{"compound": "Ag2 Co1 Cu1 Sn4", "space_group": "P3m1", "method": "r2SCAN", "unit-cell volume [Å³]": 161.2, "number of atoms in the cell": 8}
{"compound": "P1 Rh3 S4", "space_group": "Cc", "method": "r2SCAN", "conventional cell volume (32 atoms) [Å³]": 502.4}
{"compound": "CsPbCl3", "space_group": "I4/mcm", "method": "PBE", "conventional cell volume (Z = 4) [Å³]": 734.5, "volume per atom [Å³]": 36.73}
{"compound": "Al2 Ga1 N4 Sc1", "space_group": "P4mm", "method": "PBE", "unit-cell volume [Å³]": 77.53, "number of atoms in the cell": 8, "volume per atom [Å³]": 9.691}
{"compound": "Pd9 Te1 Ti2", "space_group": "P4/mmm", "method": "r2SCAN", "volume of the unit cell [Å³]": 186.0, "number of atoms in the cell": 12}
{"compound": "LiNbO3-type ZnSnO3", "method": "PBEsol", "cell volume V (hexagonal axes, Z = 6) [Å³]": 338.1, "volume per atom [Å³]": 11.27}
{"compound": "P2 W1", "space_group": "C2/m", "method": "SG4", "unit cell volume (Z = 4) [Å³]": 172.0}
{"compound": "La1 O24 Sb2 W4 Y5", "space_group": "P2", "method": "PBEsol", "cell volume V (36 atoms) [Å³]": 456.1, "volume per atom [Å³]": 12.67}
{"compound": "Bi2 Fe1 O6", "space_group": "P321", "method": "r2SCAN", "cell volume V [Å³]": 349.9, "number of formula units Z": 3}
{"compound": "Si2 Ti1 V1", "space_group": "Cmmm", "method": "PET-MAD-S 1.6 (machine-learned potential)", "cell volume (Z = 2) [Å³]": 108.7}
{"compound": "Ge4 S3 Sn2 Te3", "space_group": "P3m1", "method": "r2SCAN", "volume of the unit cell [Å³]": 311.5, "number of atoms in the cell": 12}
{"compound": "Se1 Tl2", "space_group": "P-3m1", "method": "optPBE-vdW", "volume of the conventional unit cell [Å³]": 105.0, "number of formula units Z": 1, "volume per atom [Å³]": 35.00}
{"compound": "RbLiCd3S4", "space_group": "Cm", "method": "r2SCAN", "cell volume V (Z = 2) [Å³]": 446.6, "volume per atom [Å³]": 24.81}
{"compound": "Ir1 Ti2", "space_group": "I4/mcm", "method": "PET-OMAD-S (machine-learned potential)", "cell volume V (Z = 4) [Å³]": 196.6}
{"compound": "Au2 Ge1 Se3", "space_group": "Cc", "method": "PBEsol", "volume of the conventional unit cell (24 atoms) [Å³]": 566.1}
{"compound": "Gd2Re3Ru", "space_group": "P63/mmc", "method": "r2SCAN", "volume of the unit cell [Å³]": 222.7, "number of formula units Z": 2, "volume per atom [Å³]": 18.56}
{"compound": "Cu2 Ga1 Mn1", "space_group": "Fm-3m", "method": "PBEsol", "volume of the conventional unit cell [Å³]": 199.0, "number of formula units Z": 4}
{"compound": "La3 N1 Te3", "space_group": "I4132", "method": "r2SCAN", "cell volume V (Z = 8) [Å³]": 1795}
{"compound": "Ge1 Sb2 Se4", "space_group": "I-4m2", "method": "PET-OMAD-S (machine-learned potential)", "cell volume (14 atoms) [Å³]": 353.8}
{"compound": "Cu3 W1", "space_group": "P1", "method": "r2SCAN", "unit cell volume [Å³]": 1015, "number of atoms in the cell": 80, "volume per atom [Å³]": 12.69}
{"compound": "Mg1 S1 Se3 Zn3", "space_group": "Pmm2", "method": "PBEsol", "unit cell volume [Å³]": 179.1, "number of formula units Z": 1}
{"compound": "Al4 Pt1", "space_group": "I4/mmm", "method": "r2SCAN", "volume of the conventional unit cell (10 atoms) [Å³]": 153.8, "volume per atom [Å³]": 15.38}
{"compound": "ZrHfO4", "space_group": "Pnc2", "method": "PBE", "volume of the conventional unit cell [Å³]": 149.9, "number of formula units Z": 2}
{"compound": "Ag5 S4 Si1", "space_group": "Pmmn", "method": "r2SCAN", "cell volume (Z = 2) [Å³]": 433.8}